Q: What does ensemble Monte Carlo (on r2SCAN's valleys corrected by HSE06) give for Cd2SnGeP4 (I-4)?
A: The average electron velocity over the first 50 nm at 100 kV/cm is 4.20 10⁷ cm/s and the electron drift velocity under an applied field of 100 kV/cm is 0.73 10⁷ cm/s.